formula  symmetry  method  remark  magnetic moment [μB/formula unit]
Al6 P8 Y1 Zn2  No. 166  r²SCAN  -  0.00
In2 Nb1 O5  No. 13  r²SCAN  -  0.00
Au1 Br2 Rb3  No. 139  r²SCAN  -  0.00
FeGaO4  I41md  GGA-PBEsol  -  0.00
Bi1 Cl1 Fe1  No. 31  r²SCAN  another spin order may be lower  2.80
Ge3 In1 N5  No. 7  r²SCAN  -  0.00
Ca1 Mg1 Te2  No. 113  r²SCAN  -  0.00
B1 Co1 Dy1  No. 129  r²SCAN+rVV10  4f moments left out  0.00
C14 Laves phase NbFe2  P63/mmc  r²SCAN  -  4.45
Hf2N2Po  C2/c  r²SCAN  -  0.00
Gd1 Ge1 Ta2  No. 63  r²SCAN  -  7.71
Cl3 Fr1 Ge1  No. 221  r²SCAN+rVV10  -  0.00
Ni1 P1 S1  No. 14  r²SCAN  -  0.00
Cu4 Dy1 Zn2  No. 139  r²SCAN  4f moments left out  0.00
ScV3O6  R3  SOGGA  other calculations of this phase find no net moment  6.0
LaMn3AlN4  P42/m  HSE  -  0.00